Calculated properties

compound  symmetry  functional  result
RhSc₆Zn₅  Cmmm  r2SCAN  energy above hull 0.0 meV/atom; cohesive energy 3.60 eV/atom; states at Fermi level 0.57 per eV per atom; unenhanced Sommerfeld coefficient 16.2 mJ/(mol K²); density 5.35 g/cm³
Sc3MgAg  Cmcm  r2SCAN  energy above hull 46 meV/atom; cohesive energy 3.42 eV/atom; states at Fermi level 0.72 per eV per atom; unenhanced Sommerfeld coefficient 8.50 mJ/(mol K²); density 4.01 g/cm³
IrSr₆Zn  C2/m  r2SCAN+rVV10  energy above hull 71 meV/atom; cohesive energy 2.71 eV/atom; states at Fermi level 0.70 per eV per atom; unenhanced Sommerfeld coefficient 13.28 mJ/(mol K²); density 3.69 g/cm³; formation energy with spin-orbit coupling -0.072 eV/atom
CCl₁₃Cs₄Sc₆  I4₁/amd  r2SCAN+rVV10  energy above hull 0.0 meV/atom; cohesive energy 4.47 eV/atom; states at Fermi level 0.27 per eV per atom; unenhanced Sommerfeld coefficient 15.4 mJ/(mol K²); density 3.58 g/cm³
C₂NbSc  P6₃/mmc  r2SCAN  energy above hull 118 meV/atom; cohesive energy 7.05 eV/atom; states at Fermi level 0.16 per eV per atom; unenhanced Sommerfeld coefficient 1.52 mJ/(mol K²); density 5.71 g/cm³
Ca₃Cu₂Ga₄  C2/m  r2SCAN  energy above hull 25 meV/atom; cohesive energy 3.26 eV/atom; states at Fermi level 0.48 per eV per atom; unenhanced Sommerfeld coefficient 10.17 mJ/(mol K²); density 4.67 g/cm³
Zr6RuGe2  P-62m  r2SCAN  energy above hull 84 meV/atom; cohesive energy 5.97 eV/atom; states at Fermi level 1.15 per eV per atom; unenhanced Sommerfeld coefficient 24.39 mJ/(mol K²); density 7.30 g/cm³
RhTe₂Ti₆  P-62m  r2SCAN  energy above hull 75 meV/atom; cohesive energy 4.77 eV/atom; states at Fermi level 0.80 per eV per atom; unenhanced Sommerfeld coefficient 16.92 mJ/(mol K²); density 6.68 g/cm³; formation energy with spin-orbit coupling -0.535 eV/atom